Calculated properties

Within DFT (PBEsol), B19 MoRh is found to have a cell volume V of 56.99 Å³ and a number of atoms in the cell of 4.

Within PET-OMat-S (machine-learned potential), dicobalt germanide in Pnma, #62 is found to have a unit cell volume (Z = 4) of 139.0 Å³.